r²SCAN gives CoPdNi4 (C2/m) a volume of the unit cell of 137.1 Å³ and a number of formula units Z of 2.